DFT results

rhombohedral Sr2EuV2O8 in R-3m / DFT (r2SCAN) / effective mass of conduction electrons within the a–b plane: 2.1 m_0 / electron effective mass along [001]: 2.4 m_0